* NiIr₃ [P-6m2]: r2SCAN 3d-projected local density of states at the Fermi level per eV per nickel atom 1.08, 5d-projected local density of states at the Fermi level per eV per iridium atom 1.03
* Ca₃GaSn₁₂ [P4/mmm]: r2SCAN 3d-projected local density of states at the Fermi level per eV per calcium atom 0.27, 4s-projected local density of states at the Fermi level per eV per gallium atom 0.19, 4p-projected local density of states at the Fermi level per eV per gallium atom 0.14, 5s-projected local density of states at the Fermi level per eV per tin atom 0.053, 5p-projected local density of states at the Fermi level per eV per tin atom 0.34
* V₂MnRh₉ [P4/mmm]: r2SCAN 3d-projected local density of states at the Fermi level per eV per vanadium atom 0.72, 3d-projected local density of states at the Fermi level per eV per manganese atom 0.43, 4d-projected local density of states at the Fermi level per eV per rhodium atom 0.68
* MoAl [P4/nmm]: r2SCAN 4d-projected local density of states at the Fermi level per eV per molybdenum atom 0.55, 3p-projected local density of states at the Fermi level per eV per aluminum atom 0.20
* CrFe2Co [P4/mmm]: r2SCAN 3d-projected local density of states at the Fermi level per eV per chromium atom 0.38, 3d-projected local density of states at the Fermi level per eV per iron atom 0.66, 3d-projected local density of states at the Fermi level per eV per cobalt atom 0.60
* Ca₄Rh [I4₁/amd]: r2SCAN 3d-projected local density of states at the Fermi level per eV per calcium atom 0.38, 4d-projected local density of states at the Fermi level per eV per rhodium atom 0.17
* Ag2CuBr6 [P21/c]: r²SCAN+U+rVV10 4d-projected local density of states at the Fermi level per eV per silver atom 0.053, 3d-projected local density of states at the Fermi level per eV per copper atom 0.018, 4p-projected local density of states at the Fermi level per eV per bromine atom 0.071
* MgZnAl₄ [Cmc2₁]: r2SCAN 3d-projected local density of states at the Fermi level per eV per zinc atom 0.014, 3p-projected local density of states at the Fermi level per eV per aluminum atom 0.30
* Ca₂PuTiN₄ [P2/m]: r2SCAN 3d-projected local density of states at the Fermi level per eV per calcium atom 0.027, 6d-projected local density of states at the Fermi level per eV per plutonium atom 0.017, 5f-projected local density of states at the Fermi level per eV per plutonium atom 0.26, 3d-projected local density of states at the Fermi level per eV per titanium atom 0.081, 2p-projected local density of states at the Fermi level per eV per nitrogen atom 0.024
* BaYCoMnO₅ [Cm]: r²SCAN+U 5d-projected local density of states at the Fermi level per eV per barium atom 0.003, 4d-projected local density of states at the Fermi level per eV per yttrium atom 0.009, 3d-projected local density of states at the Fermi level per eV per cobalt atom 0.12, 3d-projected local density of states at the Fermi level per eV per manganese atom 0.37, 2p-projected local density of states at the Fermi level per eV per oxygen atom 0.080
* CaLa₃O₄Se₃ [Amm2]: r2SCAN 3d-projected local density of states at the Fermi level per eV per calcium atom 0.013, 5d-projected local density of states at the Fermi level per eV per lanthanum atom 0.017, 4f-projected local density of states at the Fermi level per eV per lanthanum atom 0.009, 2p-projected local density of states at the Fermi level per eV per oxygen atom 0.013, 4p-projected local density of states at the Fermi level per eV per selenium atom 0.43
* Hf2TiB2 [Immm]: r2SCAN 5d-projected local density of states at the Fermi level per eV per hafnium atom 0.45, 3d-projected local density of states at the Fermi level per eV per titanium atom 0.57, 2p-projected local density of states at the Fermi level per eV per boron atom 0.066